Computed values

| Compound | Space group | Theory | Result |
|---|---|---|---|
| monoclinic CrSe$_4$Te$_2$V$_2$ | Pc | r2SCAN+rVV10 | V–Se nearest-neighbor distance 2.49 angstrom; Cr–Te nearest-neighbor distance 2.68 angstrom |
| orthorhombic Ga$_2$Ni$_3$Y | Cmmm | r2SCAN | NN Ni–Ni separation 2.46 angstrom; Ni–Ga nearest-neighbor distance 2.48 angstrom; Y–Ni nearest-neighbor distance 2.85 angstrom |
| tetragonal MgPd$_{12}$Y$_3$ | P4/mmm | r2SCAN | Mg–Pd nearest-neighbor distance 2.77 angstrom; NN Pd–Pd separation 2.77 angstrom; Y–Pd nearest-neighbor distance 2.88 angstrom |
| tetragonal Ag$_2$Cl$_7$K$_2$Na | I4/mmm | r2SCAN+rVV10 | Ag–Cl nearest-neighbor distance 2.49 angstrom; K–Cl nearest-neighbor distance 3.06 angstrom; Na–Cl nearest-neighbor distance 3.42 angstrom |